monoclinic Ag₂CdGeSeTe₃ [Cm] was studied in r²SCAN, where its lowest q = 0 optical phonon frequency ν_opt (minus sign if imaginary) equals 26.99 cm⁻¹.
Within r²SCAN, orthorhombic Ru₂AgCu₃ [Amm2] (P = 1.5 GPa) is found to have a lowest q = 0 optical phonon frequency ν_opt (minus sign if imaginary) of 56.51 cm⁻¹.
Within r²SCAN, trigonal Au₂In₂Sb [P3̄m1] (-4.5% [112̄0] uniaxial strain) is found to have a lowest q = 0 optical phonon frequency ν_opt (minus sign if imaginary) of 47.85 cm⁻¹.
Within PET-OMat-S+D3(BJ) (machine-learned potential), monoclinic ScSb₃Se₄Te₂ [Pm] is found to have a lowest q = 0 optical phonon frequency ν_opt (minus sign if imaginary) of 53.54 cm⁻¹.
Within r²SCAN, tetragonal ZnHfBi [P4/nmm] is found to have a lowest q = 0 optical phonon frequency ν_opt (minus sign if imaginary) of 68.36 cm⁻¹.
Within PBEsol, Sc2RuNi [Fm-3m] is found to have a lowest q = 0 optical phonon frequency ν_opt (minus sign if imaginary) of 161.9 cm⁻¹, an electron-phonon coupling parameter of 0.078 and an electronic mean free path at room temperature of 28.69 nm.
Within PBEsol, rhombohedral CaPbO₃ [R3̄] (lattice parameters set to CaSnO₃ values) is found to have a lowest q = 0 optical phonon frequency ν_opt (minus sign if imaginary) of 101.4 cm⁻¹, a ⟨ε_∞⟩ of 4.680, a n_avg (long-wavelength limit, mean over directions) of 2.163 and a n_e − n_o of -0.143.
monoclinic TiTa₄Mo [C2/m] (+1.5% [100] uniaxial strain) was studied in r²SCAN, where its lowest q = 0 optical phonon frequency ν_opt (minus sign if imaginary) equals 101.0 cm⁻¹.
Within HSE06, monoclinic SrSF [C2/m] is found to have a lowest q = 0 optical phonon frequency ν_opt (minus sign if imaginary) of 90.37 cm⁻¹.
monoclinic In₂GeI₄ [C2/m] was studied in PBEsol, where its lowest q = 0 optical phonon frequency ν_opt (minus sign if imaginary) equals 25.54 cm⁻¹.
Within rVV10, tetragonal NaH₄WNS₄ [I4̄] is found to have a lowest q = 0 optical phonon frequency ν_opt (minus sign if imaginary) of -72.10 cm⁻¹.
orthorhombic RuPdZnGa [Pmmm] was studied in PET-OMAD-S (machine-learned potential), where its lowest q = 0 optical phonon frequency ν_opt (minus sign if imaginary) equals 104.7 cm⁻¹.